First-principles data

crystal, space group, case, theory, result
K2PdP2S6, Pnma, -, r2SCAN+rVV10 shifted to the HSE06 gap, calculated absorption onset relative to the band gap 0.46 eV; photon energy at which the direct absorption coefficient reaches 10 μm⁻¹ 3.07 eV; α_dir(589 nm) 0.00 per μm; η_max of an ideal 0.5 μm thick solar cell (direct transitions only) 7.7 %
monoclinic zirconia, "P2₁/c, monoclinic", (La_Zr + Si_Zr) complex, HSE06, binding energy Eb (> 0 is attractive) for EF = Ev + Eg/2 0.68 eV; binding energy Eb (> 0 is attractive) for neutral defects 1.09 eV